Calculated properties

crystal  space group  theory  remark  ω_max(Γ) [cm-1]
CdZn3O4  P-4m2  r2SCAN  without LO-TO splitting  539